Simulation summary

Within r²SCAN, URhIn (P-62m) is found to have a total magnetic moment of 0.00 μB per formula unit.
Within r²SCAN, Sr7Pd8AuF48 (P-1) (remark: the magnetic order is undecided) is found to have a total magnetic moment of 1.00 μB per formula unit.
Within r²SCAN+U, Ba4Cu3O6(CO3) (Imm2) is found to have a total magnetic moment of 0.00 μB per formula unit.
tetragonal LaVO4 (I41/amd) was studied in HSEsol, where its total magnetic moment equals 0.00 μB per formula unit.
Within r²SCAN+U, WBO<sub>4</sub> (I4<sub>1</sub>/amd) is found to have a total magnetic moment of 0.00 μB per formula unit.
Cs3Sb7 (R3) was studied in HSEsol, where its total magnetic moment equals 0.00 μB per formula unit.
Within r²SCAN, BaPtO₃ (P6₃mc) is found to have a total magnetic moment of 0.00 μB per formula unit.
PbZnF<sub>4</sub> (I4<sub>1</sub>/a) was studied in r²SCAN, where its total magnetic moment equals 0.00 μB per formula unit.